Task: estimate the r2SCAN+rVV10 result for YAg3Te3 (R-3).
Answer: bulk modulus divided by modulus of rigidity 2.41, P-wave velocity VP 3.09 km s⁻¹, transverse sound velocity 1.60 km s⁻¹, mean acoustic wave velocity 1.79 km s⁻¹, Debye temperature θD 177 K and minimum lattice thermal conductivity κ_min 0.39 W m⁻¹ K⁻¹

Task: estimate the DFT (r2SCAN) result for Sr2MnPt4Si3 (P-4m2) (remark: metallic, and in good metals electrons carry most of the heat).
Answer: bulk modulus divided by modulus of rigidity 3.22, P-wave velocity VP 4.21 km s⁻¹, transverse sound velocity 1.97 km s⁻¹, mean acoustic wave velocity 2.22 km s⁻¹, Debye temperature θD 249 K and minimum lattice thermal conductivity κ_min 0.65 W m⁻¹ K⁻¹

Task: estimate the DFT (r2SCAN) result for Y2ScCu4Si4 (Immm) (remark: metallic, and in good metals electrons carry most of the heat).
Answer: bulk modulus divided by modulus of rigidity 1.38, P-wave velocity VP 6.47 km s⁻¹, transverse sound velocity 3.92 km s⁻¹, mean acoustic wave velocity 4.33 km s⁻¹, Debye temperature θD 510 K and minimum lattice thermal conductivity κ_min 1.2 W m⁻¹ K⁻¹

Q: What does DFT (r2SCAN) give for Mg6CuAg (I4/mmm) (remark: metallic, and in good metals electrons carry most of the heat)?
A: The bulk modulus divided by modulus of rigidity is 1.92, the P-wave velocity VP is 4.96 km s⁻¹, the transverse sound velocity is 2.75 km s⁻¹, the mean acoustic wave velocity is 3.06 km s⁻¹, the Debye temperature θD is 339 K and the minimum lattice thermal conductivity κ_min is 0.80 W m⁻¹ K⁻¹.

Q: What does DFT (r2SCAN) give for V12Co3Ni (Pmmm) (remark: metallic, and in good metals electrons carry most of the heat)?
A: The bulk modulus divided by modulus of rigidity is 1.96, the P-wave velocity VP is 7.29 km s⁻¹, the transverse sound velocity is 4.01 km s⁻¹, the mean acoustic wave velocity is 4.47 km s⁻¹, the Debye temperature θD is 577 K and the minimum lattice thermal conductivity κ_min is 1.6 W m⁻¹ K⁻¹.

Task: estimate the DFT (r2SCAN) result for Rb2PbO3 (Cmc21).
Answer: bulk modulus divided by modulus of rigidity 2.48, P-wave velocity VP 3.40 km s⁻¹, transverse sound velocity 1.74 km s⁻¹, mean acoustic wave velocity 1.95 km s⁻¹, Debye temperature θD 213 K and minimum lattice thermal conductivity κ_min 0.51 W m⁻¹ K⁻¹

Task: estimate the DFT (r2SCAN) result for SrIn2F8 (C2/m).
Answer: bulk modulus divided by modulus of rigidity 3.51, P-wave velocity VP 5.02 km s⁻¹, transverse sound velocity 2.28 km s⁻¹, mean acoustic wave velocity 2.57 km s⁻¹, Debye temperature θD 333 K and minimum lattice thermal conductivity κ_min 1.0 W m⁻¹ K⁻¹

Q: What does DFT (r2SCAN) give for Cu4Zn3Al (I4/mmm) (remark: metallic, and in good metals electrons carry most of the heat)?
A: The bulk modulus divided by modulus of rigidity is 2.86, the P-wave velocity VP is 5.02 km s⁻¹, the transverse sound velocity is 2.45 km s⁻¹, the mean acoustic wave velocity is 2.75 km s⁻¹, the Debye temperature θD is 353 K and the minimum lattice thermal conductivity κ_min is 1.0 W m⁻¹ K⁻¹.

Q: What does DFT (r2SCAN) give for MgInGaS4 (Imma)?
A: The bulk modulus divided by modulus of rigidity is 2.10, the P-wave velocity VP is 5.81 km s⁻¹, the transverse sound velocity is 3.13 km s⁻¹, the mean acoustic wave velocity is 3.50 km s⁻¹, the Debye temperature θD is 380 K and the minimum lattice thermal conductivity κ_min is 0.90 W m⁻¹ K⁻¹.

Task: estimate the DFT (r2SCAN) result for YPd2F8 (C2/m) (remark: metallic, and in good metals electrons carry most of the heat).
Answer: bulk modulus divided by modulus of rigidity 2.39, P-wave velocity VP 3.68 km s⁻¹, transverse sound velocity 1.91 km s⁻¹, mean acoustic wave velocity 2.13 km s⁻¹, Debye temperature θD 261 K and minimum lattice thermal conductivity κ_min 0.70 W m⁻¹ K⁻¹

Task: estimate the DFT (r2SCAN) result for Ni4AlGe (Pmc21) (remark: metallic, and in good metals electrons carry most of the heat).
Answer: bulk modulus divided by modulus of rigidity 2.62, P-wave velocity VP 5.96 km s⁻¹, transverse sound velocity 3.00 km s⁻¹, mean acoustic wave velocity 3.36 km s⁻¹, Debye temperature θD 446 K and minimum lattice thermal conductivity κ_min 1.3 W m⁻¹ K⁻¹

Q: What does DFT (r2SCAN) give for RuSbAs (Pmn21)?
A: The bulk modulus divided by modulus of rigidity is 1.42, the P-wave velocity VP is 5.65 km s⁻¹, the transverse sound velocity is 3.41 km s⁻¹, the mean acoustic wave velocity is 3.77 km s⁻¹, the Debye temperature θD is 419 K and the minimum lattice thermal conductivity κ_min is 0.97 W m⁻¹ K⁻¹.

Task: estimate the DFT (r2SCAN) result for Fe2VSi (Fm-3m) (remark: metallic, and in good metals electrons carry most of the heat).
Answer: bulk modulus divided by modulus of rigidity 1.59, P-wave velocity VP 7.35 km s⁻¹, transverse sound velocity 4.30 km s⁻¹, mean acoustic wave velocity 4.77 km s⁻¹, Debye temperature θD 635 K and minimum lattice thermal conductivity κ_min 1.8 W m⁻¹ K⁻¹

Task: estimate the DFT (r2SCAN) result for La2ScIn3 (P4/mmm) (remark: metallic, and in good metals electrons carry most of the heat).
Answer: bulk modulus divided by modulus of rigidity 2.13, P-wave velocity VP 3.72 km s⁻¹, transverse sound velocity 2.00 km s⁻¹, mean acoustic wave velocity 2.23 km s⁻¹, Debye temperature θD 219 K and minimum lattice thermal conductivity κ_min 0.47 W m⁻¹ K⁻¹

Q: What does DFT (r2SCAN) give for Sc4Ag3In (R-3m) (remark: metallic, and in good metals electrons carry most of the heat)?
A: The bulk modulus divided by modulus of rigidity is 2.61, the P-wave velocity VP is 4.53 km s⁻¹, the transverse sound velocity is 2.28 km s⁻¹, the mean acoustic wave velocity is 2.56 km s⁻¹, the Debye temperature θD is 278 K and the minimum lattice thermal conductivity κ_min is 0.67 W m⁻¹ K⁻¹.

Q: What does DFT (r2SCAN) give for Mn2Fe3Ge (I41/amd) (remark: metallic, and in good metals electrons carry most of the heat)?
A: The bulk modulus divided by modulus of rigidity is 2.08, the P-wave velocity VP is 5.34 km s⁻¹, the transverse sound velocity is 2.89 km s⁻¹, the mean acoustic wave velocity is 3.22 km s⁻¹, the Debye temperature θD is 415 K and the minimum lattice thermal conductivity κ_min is 1.2 W m⁻¹ K⁻¹.

Task: estimate the DFT (r2SCAN) result for Tl2Ta2(HP5O16)(PO4)2 (P21/m).
Answer: bulk modulus divided by modulus of rigidity 1.69, P-wave velocity VP 3.67 km s⁻¹, transverse sound velocity 2.11 km s⁻¹, mean acoustic wave velocity 2.35 km s⁻¹, Debye temperature θD 288 K and minimum lattice thermal conductivity κ_min 0.75 W m⁻¹ K⁻¹

Q: What does DFT (r2SCAN) give for Nb2NiP (P21/m) (remark: metallic, and in good metals electrons carry most of the heat)?
A: The bulk modulus divided by modulus of rigidity is 1.91, the P-wave velocity VP is 6.96 km s⁻¹, the transverse sound velocity is 3.87 km s⁻¹, the mean acoustic wave velocity is 4.31 km s⁻¹, the Debye temperature θD is 526 K and the minimum lattice thermal conductivity κ_min is 1.4 W m⁻¹ K⁻¹.

Experimentally, As2Se3 (amorphous) has a longitudinal speed of sound of 2.25 km/s, a transverse speed of sound of 1.29 km/s (290 K) and a Debye temperature of 350 K (calorimetric, glass, from Cp-T curves up to Tg, ±50 K, heat capacity curves).
Task: estimate the r2SCAN+rVV10 result for arsenic triselenide (P21/m).
Answer: bulk modulus divided by modulus of rigidity 1.49, P-wave velocity VP 3.21 km s⁻¹, transverse sound velocity 1.91 km s⁻¹, mean acoustic wave velocity 2.11 km s⁻¹, Debye temperature θD 219 K and minimum lattice thermal conductivity κ_min 0.47 W m⁻¹ K⁻¹

Q: What does DFT (r2SCAN) give for Cs3HSe2O8 (C2/c)?
A: The bulk modulus divided by modulus of rigidity is 2.30, the P-wave velocity VP is 2.83 km s⁻¹, the transverse sound velocity is 1.49 km s⁻¹, the mean acoustic wave velocity is 1.66 km s⁻¹, the Debye temperature θD is 183 K and the minimum lattice thermal conductivity κ_min is 0.44 W m⁻¹ K⁻¹.

Q: What does r2SCAN+rVV10 give for La5PTe4 (I4/mmm) (remark: metallic, and in good metals electrons carry most of the heat)?
A: The bulk modulus divided by modulus of rigidity is 2.05, the P-wave velocity VP is 4.03 km s⁻¹, the transverse sound velocity is 2.19 km s⁻¹, the mean acoustic wave velocity is 2.44 km s⁻¹, the Debye temperature θD is 228 K and the minimum lattice thermal conductivity κ_min is 0.46 W m⁻¹ K⁻¹.

Q: What does DFT (r2SCAN) give for TiCoBi (F-43m)?
A: The bulk modulus divided by modulus of rigidity is 2.18, the P-wave velocity VP is 4.73 km s⁻¹, the transverse sound velocity is 2.52 km s⁻¹, the mean acoustic wave velocity is 2.82 km s⁻¹, the Debye temperature θD is 321 K and the minimum lattice thermal conductivity κ_min is 0.80 W m⁻¹ K⁻¹.

Task: estimate the DFT (r2SCAN) result for Nb2Mn3Fe (P63/mmc) (remark: metallic, and in good metals electrons carry most of the heat).
Answer: bulk modulus divided by modulus of rigidity 1.45, P-wave velocity VP 5.75 km s⁻¹, transverse sound velocity 3.45 km s⁻¹, mean acoustic wave velocity 3.81 km s⁻¹, Debye temperature θD 472 K and minimum lattice thermal conductivity κ_min 1.2 W m⁻¹ K⁻¹

Q: What does DFT (r2SCAN) give for Sr2Fe2As2N (C2/m)?
A: The bulk modulus divided by modulus of rigidity is 1.63, the P-wave velocity VP is 4.61 km s⁻¹, the transverse sound velocity is 2.68 km s⁻¹, the mean acoustic wave velocity is 2.97 km s⁻¹, the Debye temperature θD is 327 K and the minimum lattice thermal conductivity κ_min is 0.76 W m⁻¹ K⁻¹.